Computed values

Compound & Space group & Functional & Result \\
\hline
KAgZnSe$_{2}$ & No. 67 & r²SCAN+rVV10 & V$_{zz}$ at the Zn nucleus -1.48 ×10²¹ V/m²; asymmetry parameter of the electric field gradient at Zn 0.85; magnitude of the Zn quadrupole coupling constant 4.37 MHz; highest Zn NQR frequency 1.18 MHz; V$_{zz}$ at the Se nucleus 7.00 ×10²¹ V/m²; asymmetry parameter of the electric field gradient at Se 0.79 \\
GdVB$_{4}$ & No. 55 & r2SCAN & V$_{zz}$ at the Gd nucleus -6.35 ×10²¹ V/m²; asymmetry parameter of the electric field gradient at Gd 0.93; magnitude of the Gd quadrupole coupling constant 195 MHz; highest Gd NQR frequency 111 MHz; V$_{zz}$ at the V nucleus 5.33 ×10²¹ V/m²; asymmetry parameter of the electric field gradient at V 0.89 \\
GdCuPb & No. 194 & r2SCAN & V$_{zz}$ at the Gd nucleus -2.90 ×10²¹ V/m²; asymmetry parameter of the electric field gradient at Gd 0.07; magnitude of the Gd quadrupole coupling constant 89.0 MHz; highest Gd NQR frequency 44.5 MHz; V$_{zz}$ at the Cu nucleus 3.15 ×10²¹ V/m²; asymmetry parameter of the electric field gradient at Cu 0.03 \\
MnAgZn$_{3}$ & No. 63 & r2SCAN & V$_{zz}$ at the Mn nucleus -3.16 ×10²¹ V/m²; asymmetry parameter of the electric field gradient at Mn 0.27; magnitude of the Mn quadrupole coupling constant 25.2 MHz; highest Mn NQR frequency 7.45 MHz; V$_{zz}$ at the Ag nucleus -3.72 ×10²¹ V/m²; asymmetry parameter of the electric field gradient at Ag 0.00 \\